r2SCAN+rVV10 gives orthorhombic ZrSnSe$_3$S in Pmn2$_1$, #31 a main component V$_{zz}$ of the EFG tensor at Zr of -2.67 ×10²¹ V/m², an electric field gradient asymmetry η at the zirconium nucleus of 0.50, a modulus of the zirconium nuclear quadrupole coupling e²Qq/h of 11.3 MHz, a highest Zr NQR frequency of 3.26 MHz, a main component V$_{zz}$ of the EFG tensor at Sn of 3.05 ×10²¹ V/m² and an electric field gradient asymmetry η at the tin nucleus of 0.28.